Calculated properties

| formula | symmetry | case | theory | remark | lattice thermal conductivity within one 100 nm grain (a) [W/(m K)] | lattice thermal conductivity within one 100 nm grain (b) [W/(m K)] | lattice thermal conductivity within one 100 nm grain (c) [W/(m K)] |
|---|---|---|---|---|---|---|---|
| Mo2SeS3 | P3m1 | at 300 K | r²SCAN+rVV10 | - | 33 | 33 | 0.52 |
| Al2S3 | Cc | absolute temperature 300 K | r²SCAN | - | 7.2 | 5.6 | 7.7 |
| CrNaSeS | R3m | absolute temperature 600 K | r²SCAN | - | 3.5 | 3.5 | 0.90 |
| Cu(IO3)2·2H2O | P2_1/c | absolute temperature 300 K | r²SCAN+rVV10 | - | 2.3 | 1.7 | 1.9 |
| CoSiF6 | R-3 | absolute temperature 300 K | r²SCAN+U | - | 4.1 | 4.1 | 5.3 |
| CdYCsSe3 | Cmcm | absolute temperature 600 K | r²SCAN+rVV10 | - | 0.89 | 0.32 | 0.67 |
| ScLaTeO6 | P-31c | absolute temperature 300 K | r²SCAN | - | 4.5 | 4.5 | 3.9 |
| SiSe2 | I-42d | absolute temperature 600 K | r²SCAN+rVV10 | - | 2.4 | 2.4 | 2.7 |
| NiZnF4 | P-1 | absolute temperature 300 K | r²SCAN+U | - | 1.8 | 1.6 | 2.3 |
| FeSO3 | R-3 | absolute temperature 300 K | r²SCAN+U | - | 1.8 | 1.8 | 2.0 |
| PbFCl-type LaSF | - | absolute temperature 600 K | r²SCAN | - | 2.0 | 2.0 | 1.9 |
| Mg2MnP2O8 | P2_1/c | absolute temperature 300 K | r²SCAN+U | - | 4.4 | 3.4 | 4.3 |
| Sm3MnGaS7 | P63 | at 300 K | r²SCAN | - | 1.0 | 1.0 | 1.7 |
| HfBa4As4 | P4_2/nmc | absolute temperature 300 K | r²SCAN+rVV10 | - | 0.91 | 0.91 | 0.88 |
| EuCl2 | Pnma | absolute temperature 300 K | r²SCAN+rVV10 | - | 0.76 | 0.76 | 0.69 |
| LaFeN2 | P3121 | at 300 K | r²SCAN | - | 3.5 | 3.5 | 4.8 |
| Ba3ScIrO6 | R-3c | at 600 K | r²SCAN | - | 2.0 | 2.0 | 4.0 |
| MgPSe2S | C2/m | absolute temperature 300 K | r²SCAN+rVV10 | - | 4.5 | 4.1 | 1.0 |
| SnInSe | P-3m1 | absolute temperature 300 K | r²SCAN+rVV10 | metallic, and in good metals electrons carry most of the heat; the lattice part leaves out scattering by electrons, so may be too high | 3.7 | 3.7 | 0.57 |
| Ba4RbSb3O | I4/mcm | absolute temperature 600 K | r²SCAN+rVV10 | - | 0.48 | 0.48 | 0.57 |
| V3CrSe6 | P-1 | absolute temperature 300 K | r²SCAN | - | 1.7 | 1.6 | 1.4 |
| La4CaSi3O13 | P6_3 | absolute temperature 300 K | r²SCAN | - | 1.5 | 1.5 | 1.6 |
| CrMgYS4 | Imma | absolute temperature 300 K | r²SCAN | - | 4.5 | 5.0 | 3.6 |
| YAsP4 | P2_1/m | absolute temperature 300 K | r²SCAN | - | 3.5 | 5.2 | 4.9 |
| BaTa2O6 | P-31m | at 600 K | r²SCAN | - | 1.9 | 1.9 | 0.91 |
| NiMgCaF6 | P-31c | absolute temperature 300 K | r²SCAN+U | - | 5.9 | 5.9 | 4.1 |
| Al4GeO8 | C2/m | at 300 K | r²SCAN | - | 9.0 | 27 | 10 |
| Mn2Se3S | Pm | absolute temperature 600 K | r²SCAN+rVV10 | metallic, and in good metals electrons carry most of the heat; the lattice part leaves out scattering by electrons, so may be too high | 7.2 | 8.7 | 0.64 |
| CsEuSiS4 | P212121 | at 600 K | r²SCAN+rVV10 | - | 0.45 | 0.61 | 0.28 |
| CrGaSe3 | Pnma | absolute temperature 300 K | r²SCAN | - | 1.9 | 10 | 2.2 |
| IrSb3S6 | P2_1/m | absolute temperature 300 K | r²SCAN+rVV10 | - | 0.63 | 4.6 | 0.40 |
| Cr2TiO4 | I41/amd | at 600 K | r²SCAN+U | - | 5.0 | 5.0 | 0.79 |